Calculated properties

Q: What does AM05 give for B2 IrAl [Pm-3m] (at 4 GPa)?
A: The volume is 13.1 Å^3/atom.

Task: estimate the r2SCAN+U result for CoNb2O6 [C2/c, No. 15].
Answer: crystal density 5.33 g/cm3 and energy relative to the most stable decomposition products -42 meV atom⁻¹
When CoNb2O6 (Pbcn) is measured, the density is 5.56 g/cm³.

Task: estimate the r2SCAN+rVV10 result for RbNbCl6 [F-43m, No. 216].
Answer: magnetization M 0.00 μB/atom

Q: What does DFT-r2SCAN give for Lu3Pt3AlSi2 [P-62m, No. 189]?
A: The volume is 17.6 Å^3/atom.

Task: estimate the rSCAN result for ScAgSn [F-43m, No. 216].
Answer: DOS within ~0.2 eV of E_F 0.121 states/eV per atom

Task: estimate the r2SCAN linear response result for NbV2O6 [P4_2/mnm, No. 136] (transition: Curie).
Answer: θ_CW (linear response) 480 K, magnon bandwidth from linear-response theory 294 meV and linear-response spin-wave stiffness constant 511 meV Å²

Q: What does DFT-HSE06 give for Na3Ge2Cl7 [P1]?
A: The theoretical E_g (direct) is 4.67 eV.

Q: What does DFT-PBEsol give for SrRhPb3 [P-6m2, No. 187]?
A: The volume is 28.3 Å^3/atom.

Task: estimate the r2SCAN+rVV10 result for 3R-Ta2CS2.
Answer: heat of formation -1.08 eV per atom

Task: estimate the r2SCAN+rVV10 result for CsGeI2Br [Cm].
Answer: heat of formation -1.03 eV per atom

Q: What does DFT-PBEsol give for β-WB [Cmcm, No. 63]?
A: The DOS within ~0.2 eV of E_F is 0.400 states/eV per atom, the mean Fermi velocity ⟨v_F⟩ is 6.576 10⁵ m/s, the direction-averaged ω_p is 7.404 eV and the product of resistivity and electron mean free path, averaged over directions is 7.004 10⁻¹⁶ Ω m².

Q: What does DFT-PBE give for BeIn2S4 [Fd-3m, No. 227]?
A: The magnetization M is 0.00 μB/atom.

Task: estimate the r2SCAN+rVV10 result for CrNb3S6 [P6322].
Answer: crystal density 4.98 g/cm3, energy relative to the most stable decomposition products -40 meV atom⁻¹, cohesive energy of the solid 5.59 eV per atom and electronic DOS g(E_F) 0.12 per eV per atom

Task: estimate the DD-RSH-CAM result for LiCaN [Pnma, No. 62].
Answer: theoretical energy by which the lowest direct gap exceeds the band gap with the DD-RSH-CAM functional 0.00 eV

Task: estimate the DFT-HSE06 result for CsLi2Cl3 [Imm2, No. 44].
Answer: theoretical E_g (direct) 6.73 eV

Q: What does DFT-PBE give for Zr2Bi [Pmmn]?
A: The heat of formation is -0.34 eV per atom.